DFT results

G0W0+BSE run on zinc-blende BeS [F-43m] finished: binding energy E_bind of the lowest momentum-direct exciton = 0.408 eV, lowest bright exciton energy = 6.951 eV, index of refraction at 589 nm (excitons included) = 2.353
r2SCAN + spin-orbit coupling run on Ge3Se2S [C2/m], n-type conduction (remark: The undoped crystal's own electrons and holes change the coefficient by 10 μV/K or more up to 10¹⁹ per cm³ at 300 K, up to 10¹⁹ at 600 K and up to 10²⁰ at 900 K, and the second set's often at heavier doping and lower temperature too. Those values, of which some even have their sign reversed, hang on the overlap, and on giving electrons and holes the same relaxation time. r2SCAN can close a real gap. HSE06 gives these bands a gap of 0.15 eV) finished: Seebeck coefficient S at room temperature and doping concentration 1e+18 cm⁻³ = -13 uV/K, Seebeck coefficient S at room temperature and doping concentration 1e+19 cm⁻³ = -182 uV/K, Seebeck coefficient S at room temperature and doping concentration 1e+20 cm⁻³ = -100 uV/K, Seebeck coefficient S at room temperature and doping concentration 1e+21 cm⁻³ = -42 uV/K
DFT (r2SCAN) run on NbCrFe [Amm2] finished: G-modulus = 74.7 GPa, Young's modulus = 197 GPa, negative ratio of transverse to axial strain = 0.32, crystal density = 8.11 g/cm³, bulk modulus = 177 GPa, elastic anisotropy (universal index) = 0.09
DFT (r2SCAN) run on La2Al2GeS8 [Cmc21] finished: electron–LO-phonon coupling constant α_e = 2.07, electron-polaron binding energy E_b = 65 meV, effective mass of the electron polaron = 1.4 mₑ, effective LO phonon energy ħω_LO = 31 meV
DFT (r2SCAN) run on Fe2RhPt [P4/mmm] finished: ε_1 at 633 nm = 3.3, optical dielectric constant (imaginary part, 633 nm) = 44
DFT (r2SCAN) run on Al3PO7 [R3m], neutral vacant aluminum site (Va_Al), 33-atom supercell finished: computed largest eigenvalue gap in the neighborhood of the Fermi level = 4.941 eV, computed HOMO-LUMO energy gap ΔE_HL = 0.792 eV
DFT (r2SCAN) run on Ca4RhIn [C2/c] (remark: elastically unstable) finished: elastic constant C44 = 11.1 GPa, elastic constant C55 = 12.8 GPa, elastic constant C66 = -0.2 GPa, elastic constant C15 = 11.1 GPa, elastic constant C25 = 3.3 GPa, elastic constant C35 = -6.4 GPa
DFT (r2SCAN) run on NiCu11Al8 [R-3m] finished: total magnetic moment per atom = 0.00 μB per atom
DFT (r2SCAN) run on Dy-211 (BaDy2CuO5) finished: u_rms(Cu) along a at 298 K = 0.068 Å, rms displacement u_rms of Cu along [010] at T = 298 K = 0.063 Å, rms displacement of Cu along c at 298 K = 0.070 Å, u_rms(O) along a at 298 K = 0.080 Å, rms displacement u_rms of O along [010] at T = 298 K = 0.081 Å, rms displacement of O along c at 298 K = 0.084 Å
r2SCAN+rVV10 run on a-Hf-Si-Zr-O (cation ratio Hf:Si:Zr = 54:27:19) (remark: a learned potential made the glass) finished: volumetric mass density = 6.59 g/cm³
hybrid DFT (HSE06) run on beta-B2O3 finished: electronic dielectric constant = 2.86, refraction index = 1.69, double refraction = 0.030, sub-bandgap reflectance = 0.066, electronic polarisability = 3.40 Å³ per formula unit; vs experiment: B2O3 (amorphous): refractive index 1.45 (glass); B2O3 (hexagonal, P3121): size of the birefringence 0.033
r2SCAN shifted to the HSE06 gap run on Na2(BrO3)(ClO3) [P21] finished: RI at 589 nm (45° from the c axis) = 1.68, index of refraction for b-polarized light (589 nm) = 1.69, refractive index at 589 nm in a direction 44° from the a axis = 1.70